Crystal; Symmetry; System; Method; Remark; Result
Ag5AlS4; I-4; -; r²SCAN+rVV10; -; "density 5.93 g/cm³; energy relative to the most stable decomposition products -7 meV/atom; energy of cohesion 3.62 eV per atom"
MgCu5; C2/m; -; r2SCAN; -; Cu 3d partial density of states at the Fermi level per eV per Cu atom 0.088
Pd2CuAu2; C2/m; -; r2SCAN; -; "reflectance at a wavelength of 450 nm 52 %; reflectance at a wavelength of 550 nm 58 %; reflectance at a wavelength of 633 nm 62 %; reflectance at a wavelength of 650 nm 63 %"
CdCu2S2Se2Si; Fmm2; -; r²SCAN + SOC; The undoped crystal's own electrons and holes change the coefficient by 10 μV/K or more up to 10¹⁸ per cm³ at 900 K, and the second set's often at heavier doping and lower temperature too. Those values hang on the gap, and on giving electrons and holes the same relaxation time. r2SCAN usually makes a gap too narrow. HSE06 gives these bands a gap of 1.86 eV; "σ/τ at zero doping and T = 600 K 0.00017 ×10¹⁸ per Ω m s; σ/τ at zero doping and T = 900 K 0.012 ×10¹⁸ per Ω m s"
S2Se2SnZr; P-4; neutral selenium-on-tin antisite defect (next to 4 Se), 24-atom cell; r2SCAN; -; "mean radial displacement of the defect's first coordination shell (positive outward) -0.023 Å; largest displacement of a host atom 0.027 Å"
(211)-oriented pyrochlore cadmium pyrotantalate surface; -; -; r²SCAN+rVV10; a learned potential puts a cut that couldn't be used 0.13 J/m² lower; "surface semi-local DFT electron affinity (EA) 3.92 eV; surface ionisation potential from a semi-local functional 6.53 eV"
AlGa8Sc2; P4/mmm; -; r2SCAN; -; "reflectance at a wavelength of 450 nm 71 %; reflectance at a wavelength of 550 nm 72 %; reflectance at a wavelength of 633 nm 72 %; reflectance at a wavelength of 650 nm 72 %"
Ir5Rh3; P4/mmm; -; LDA; -; D(E) averaged from about 0.2 eV below to about 0.2 eV above EF 1.017 states/eV per atom
Ta2Mo2C3; P4/nmm; (110) surface; r2SCAN; -; surface formation energy 1.83 J/m²
monoclinic zirconium oxide; P2_1/c; pair made of nitrogen incorporated on the oxygen sublattice and chlorine incorporated on the oxygen sublattice; r2SCAN; -; "binding energy Eb ((Cl_O–N_O)⁺³ formed from Cl_O⁺¹ + N_O⁺², energy released on pairing) 0.32 eV; binding energy Eb ((Cl_O–N_O)⁰ formed from Cl_O⁺¹ + N_O⁻¹, energy released on pairing) 0.25 eV; binding energy Eb ((Cl_O–N_O)⁻¹ formed from Cl_O⁰ + N_O⁻¹, energy released on pairing) 0.15 eV"
Ni2Rh7; P-31m; -; MACE-MPA-0 (machine-learned potential); -; K0 261 GPa
MnSi2; I4/mmm; -; r2SCAN; -; enthalpy of formation -0.20 eV per atom